rhombohedral AlNi2Co (R-3m) was studied in PET-OMat-S (machine-learned potential), where its unit cell volume (hexagonal axes, 12 atoms) equals 139.0 Å³.